Calculated properties

Ba8MgCr2TiRu4O24 (P4/mmm) was studied in r2SCAN, by a search for non-collinear orders, where its net magnetisation with non-collinear spins allowed equals 4.41 μB per formula unit.